Simulation summary

Sn2TiS3Se3, two-dimensional (2D) nanosheet; rev-vdW-DF2 (remark: doubtful: the cell and its end members may not have kept one structure); ΔE_mix vs. isostructural 2D TiSSe and 2D SnSSe 62.17 meV atom⁻¹